Q: What does SevenNet-l3i5 (machine-learned potential) give for monoclinic Rb<sub>2</sub>AcYSe<sub>4</sub> [P2/m, no. 10]?
A: The compression modulus is 29 GPa.

Task: estimate the r²SCAN result for triclinic copper tungstate (CuWO<sub>4</sub>) [P-1, no. 2].
Answer: compression modulus 84 GPa
Measurements on CuWO4 (P-1) find a bulk modulus of 139 GPa.

Q: What does r²SCAN give for Rh3ZnB [P63/mmc]?
A: The compression modulus is 205 GPa.

Task: estimate the GGA-PBEsol result for Ta2VIr3Rh3Zn3 [Imm2].
Answer: compression modulus 257 GPa

Task: estimate the r²SCAN result for orthorhombic indium monosulfide (InS) [Pnnm, no. 58].
Answer: compression modulus 27 GPa

Task: estimate the r²SCAN result for trigonal LiTi<sub>2</sub>Ta<sub>6</sub>Nb<sub>10</sub>C<sub>15</sub>S<sub>6</sub> [P-31m, no. 162].
Answer: compression modulus 123 GPa

Q: What does MACE-MPA-0 (machine-learned potential) give for monoclinic Lu<sub>6</sub>As<sub>2</sub>Sb<sub>3</sub>Bi [C2/m, no. 12]?
A: The compression modulus is 67 GPa.

Q: What does r²SCAN give for orthorhombic K<sub>3</sub>Tl<sub>4</sub>Te<sub>4</sub> [Immm, no. 71]?
A: The compression modulus is 20 GPa.